Simulation summary

We ran DFT (PBEsol) on sodium nickel aluminum oxide (NaNi2AlO6) (C2/m) and found that its magnitude ratio of negative to positive mode contributions to the CTE at room temperature (PBEsol) is 0.0 %.